{"formula": "Ag2Se7S11", "sg": "P1", "xc": "PBE", "magnetic moment [μB/formula unit]": 0.00}